{"formula": "I4/mcm Zr2Si(101) on C2/c SrAl4O7(110)", "xc": "r2SCAN+rVV10", "remark": "this method failed a lab check: work of separation", "W_sep [J/m2]": 2.11}
{"formula": "Ag (001)/HfGeO4 (001) stack", "xc": "r2SCAN+rVV10", "remark": "this method failed a lab check: a work of adhesion's change between two substrates", "W_sep [J/m2]": 0.60, "effective work of adhesion min(W_sep, 2γ_metal) [J/m2]": 0.60, "θc [°]": 122}
{"formula": "Pm-3m NdZn(110) on I-42m Zr3GeO8(001), fit 2", "xc": "r2SCAN+rVV10", "remark": "this method failed a lab check: work of separation", "W_sep [J/m2]": 2.27}
{"formula": "BeTe (110) (F-43m) with a SrMg2N2 (0001) (P-3m1) overlayer", "xc": "r2SCAN+rVV10", "W_sep [J/m2]": 0.294, "shortest nearest-neighbour distance across the interface [Å]": 3.05, "interface dipole [eV]": -0.145}
{"formula": "P-3m1 Sb2Te(0001) on Pnnm RuP2(010)", "xc": "r2SCAN+rVV10", "remark": "this method failed a lab check: work of separation", "W_sep [J/m2]": 0.76}
{"formula": "NbRh3 (110) (Pm-3m) with an YbIn (110) (Pm-3m) overlayer", "xc": "r2SCAN+rVV10", "W_sep [J/m2]": 3.93, "shortest nearest-neighbour distance across the interface [Å]": 2.62, "Φ(YbIn) − Φ(NbRh3) [eV]": -0.401}
{"formula": "Au (001)/Mg2SiO4 (100) stack", "xc": "r2SCAN+rVV10", "remark": "this method failed a lab check: a work of adhesion's change between two substrates", "W_sep [J/m2]": 0.88, "effective work of adhesion min(W_sep, 2γ_metal) [J/m2]": 0.88, "θc [°]": 111}
{"formula": "BaTiO3 (110) (P4mm) with a BeS (110) (F-43m) overlayer", "xc": "r2SCAN+rVV10", "W_sep [J/m2]": 1.28, "shortest nearest-neighbour distance across the interface [Å]": 1.56, "interface dipole [eV]": 2.04}
{"formula": "P63/mmc MoS2(0001) on F-43m InAs(111)A", "xc": "r2SCAN+rVV10", "W_sep [J/m2]": 0.364, "shortest nearest-neighbour distance across the interface [Å]": 3.22, "interface dipole [eV]": 0.423}
{"formula": "K (110)/TiAl-terminated Ti3AlC (001) stack", "xc": "r2SCAN+rVV10", "W_sep [J/m2]": 0.750, "effective work of adhesion min(W_sep, 2γ_metal) [J/m2]": 0.265, "θc [°]": 0, "equilibrium interfacial distance d0 [Å]": 3.22}
{"formula": "SnO2 (110) (P42/mnm) with a LaBi (100) (Fm-3m) overlayer", "xc": "r2SCAN+rVV10", "remark": "this method failed a lab check: work of separation", "W_sep [J/m2]": 1.45}
{"formula": "P63/mmc Co(0001) on P63/m Ca5P3O12F(0001)", "xc": "r2SCAN+rVV10", "remark": "this method failed a lab check: work of separation", "W_sep [J/m2]": 0.646}